r2SCAN+U predicts that Co5RhO8 [R-3m] has a bulk modulus B of 208 GPa.